{"formula": "rhombohedral ordered RuTe0.5S1.5", "sg": "R3", "xc": "r2SCAN+rVV10", "unit cell volume (hexagonal axes, 72 atoms) [Å³]": 1197}
{"formula": "orthorhombic Al4CoNiPt4", "sg": "Amm2", "xc": "r2SCAN+rVV10", "unit cell volume (20 atoms) [Å³]": 271.5, "volume per atom [Å³]": 13.57}
{"formula": "rhombohedral Al3Ni", "sg": "R-3m", "xc": "DFT-PBE", "unit cell volume (hexagonal axes) [Å³]": 174.7, "number of atoms in the cell": 12, "volume per atom [Å³]": 14.56}
{"formula": "orthorhombic Al2InP2Sb", "sg": "Imm2", "xc": "DFT-HSE06", "unit cell volume (Z = 2) [Å³]": 297.1}
{"formula": "hexagonal BC3IrW4", "sg": "P63mc", "xc": "DFT-r2SCAN", "unit cell volume (Z = 2) [Å³]": 199.3}
{"formula": "orthorhombic B4DyMn", "sg": "Pbam", "xc": "DFT-r2SCAN", "unit cell volume (Z = 4) [Å³]": 232.1, "volume per atom [Å³]": 9.670}
{"formula": "orthorhombic Ce3Rh4Si4", "sg": "Immm", "xc": "DFT-r2SCAN", "unit cell volume [Å³]": 411.8, "number of formula units Z": 2}
{"formula": "CdMnP", "sg": "P4/nmm", "xc": "DFT (LDA)", "remark": "doubtful", "unit cell volume [Å³]": 86.35, "number of formula units Z": 2, "volume per atom [Å³]": 14.39}
{"formula": "La4B2N5", "sg": "C2/m", "xc": "SevenNet-l3i5 (machine-learned potential)", "unit cell volume (22 atoms) [Å³]": 330.7}
{"formula": "monoclinic Er5O12Rh2", "sg": "C2/m", "xc": "DFT-r2SCAN", "unit cell volume [Å³]": 481.1, "number of formula units Z": 2}
{"formula": "orthorhombic Al2H2O6Si", "sg": "Pnma", "xc": "r2SCAN+rVV10", "unit cell volume [Å³]": 354.2, "number of atoms in the cell": 44}
{"formula": "monoclinic ordered Ag2GeS2Te0.5Se0.5", "sg": "Cm", "xc": "DFT-r2SCAN", "unit cell volume (24 atoms) [Å³]": 585.5}
{"formula": "HfMoS2Te2", "sg": "P3m1", "xc": "rVV10", "unit cell volume (6 atoms) [Å³]": 146.3}
{"formula": "T′-CuO4Pr2", "sg": "I4/mmm", "xc": "DFT-PBE", "unit cell volume [Å³]": 187.9, "number of atoms in the cell": 14}
{"formula": "orthorhombic CNZr2", "sg": "Pnnm", "xc": "DFT (LDA)", "unit cell volume [Å³]": 96.07, "number of atoms in the cell": 8}
{"formula": "monoclinic AsBa2GeN", "sg": "P21/m", "xc": "PET-MAD-S 1.6 (machine-learned potential)", "unit cell volume [Å³]": 266.7, "number of atoms in the cell": 10}
{"formula": "hexagonal Cu3NaO6Zr2", "sg": "P63/mcm", "xc": "DFT-r2SCAN", "unit cell volume (24 atoms) [Å³]": 330.5, "volume per atom [Å³]": 13.77}
{"formula": "rhombohedral HS2Ta", "sg": "R3m", "xc": "rev-vdW-DF2", "unit cell volume (hexagonal axes, Z = 3) [Å³]": 180.6, "volume per atom [Å³]": 15.05}
{"formula": "Nb2PdNiZn2In2", "sg": "P-4m2", "xc": "BEEF-vdW", "unit cell volume (8 atoms) [Å³]": 135.7}
{"formula": "Nb5NiRu6", "sg": "Immm", "xc": "DFT-r2SCAN", "unit cell volume [Å³]": 366.2, "number of atoms in the cell": 24, "volume per atom [Å³]": 15.26}
{"formula": "orthorhombic Ge2HfSi2Ti", "sg": "F222", "xc": "DFT-PBEsol", "unit cell volume [Å³]": 374.7, "number of formula units Z": 4}
{"formula": "hexagonal C2Te3Y5", "sg": "P-6m2", "xc": "r2SCAN+rVV10", "unit cell volume (Z = 1) [Å³]": 235.4}
{"formula": "rhombohedral GaInS3", "sg": "R3c", "xc": "DFT (LDA)", "unit cell volume (hexagonal axes, 30 atoms) [Å³]": 584.5}
{"formula": "fluorite-type CuAl2", "sg": "Fm-3m", "xc": "DFT-PBEsol", "unit cell volume [Å³]": 188.2, "number of atoms in the cell": 12}